Within r²SCAN, CaAuGa4 (space group Cmcm) is found to have an interband ε2 (0.5 eV) of 97, an interband ε2 (0.75 eV) of 76, an interband ε2 (1 eV) of 57, an interband ε2 (1.25 eV) of 43, an interband ε2 (1.5 eV) of 43 and an interband ε2 (2 eV) of 28.

Within r²SCAN, Rb3Pb4F12 (space group Im-3) is found to have an interband ε2 (3 eV) of 0.15 and an interband ε2 (5 eV) of 1.3.

BaLaMg2Sn2 (space group P-3m1) was studied in r²SCAN, where its interband ε2 (3 eV) equals 12 and its interband ε2 (5 eV) equals 6.4.

Y2AgZn3Al4 (space group P-4m2) was studied in r²SCAN, where its interband ε2 (0.5 eV) equals 45, its interband ε2 (0.75 eV) equals 29, its interband ε2 (1 eV) equals 27, its interband ε2 (1.25 eV) equals 21, its interband ε2 (1.5 eV) equals 25 and its interband ε2 (2 eV) equals 22.

Within r²SCAN, MgZr2Ag (space group P4mm) is found to have an interband ε2 (3 eV) of 13 and an interband ε2 (5 eV) of 5.5.

LaNiRhGa2 (space group P4/nmm) was studied in r²SCAN, where its interband ε2 (3 eV) equals 10 and its interband ε2 (5 eV) equals 6.1.

Within r²SCAN, Pd3AgAu4 (space group I4/mmm) is found to have an interband ε2 (3 eV) of 11 and an interband ε2 (5 eV) of 4.8.

SrPdIn2Ge (space group I4mm) was studied in r²SCAN, where its interband ε2 (3 eV) equals 12 and its interband ε2 (5 eV) equals 5.7.